## AsP [C2/m], at 0.5 GPa
DFT-PBEsol results
density of states within about 0.2 eV of the Fermi level: 0.248 states/eV per atom
mean Fermi velocity: 8.392 10⁵ m/s

## CoNi5Rh4 [C2/m], (1 0 0) surface plane, 6.4 Å film
hybrid DFT (HSE06) results
remark: doubtful: the run may have ended in a false, metastable or unconverged electronic or spin state
density of states within about 0.2 eV of the Fermi level: 0.392 states/eV per atom
spin polarisation near the Fermi level: -38.93 %

## Ga3La [Pmmn]
r2SCAN+SOC results
density of states within about 0.2 eV of the Fermi level: 0.252 states/eV per atom

## C54 TiSi2 [Fddd], +2.4% uniaxial strain along [100], other dimensions held
AM05 results
density of states within about 0.2 eV of the Fermi level: 0.363 states/eV per atom
energy relative to the unstrained cell: 8.112 meV/atom
uniaxial stress, positive in tension: 7.627 GPa

## Al2CaNiZn [I4mm], on the lattice of SrNiZnAl2
PBEsol+SOC results
density of states within about 0.2 eV of the Fermi level: 0.586 states/eV per atom

## Nb2Ti3V4 [P-3m1], +2% biaxial strain in the (0001) plane, other dimensions held
hybrid DFT (HSE06) results
density of states within about 0.2 eV of the Fermi level: 0.634 states/eV per atom
energy relative to the unstrained cell: 13.08 meV/atom
mean in-plane stress, positive in tension: 6.564 GPa

## YScCu2Ge2 [P3m1], on the lattice of YScAu2Ge2
BEEF-vdW results
density of states within about 0.2 eV of the Fermi level: 0.207 states/eV per atom

## GeRe [P213], on the lattice of ReSi
hybrid DFT (HSE06) results
density of states within about 0.2 eV of the Fermi level: 0.456 states/eV per atom

## CPb5Si2 [Cmm2]
DFT (r2SCAN) results
density of states within about 0.2 eV of the Fermi level: 0.450 states/eV per atom

## Ni4S [P-421c], (0 0 1) surface plane, 7.5 Å film
MS1 results
density of states within about 0.2 eV of the Fermi level: 1.211 states/eV per atom

## ordered In0.5Ga0.5As [R-3m], -0.75% biaxial strain in the (11-20) plane
DFT-PBEsol results
density of states within about 0.2 eV of the Fermi level: 0.520 states/eV per atom
mean Fermi velocity: 7.977 10⁵ m/s

## Ag2LiMg3 [P4/mmm]
DFT (LDA) results
density of states within about 0.2 eV of the Fermi level: 0.324 states/eV per atom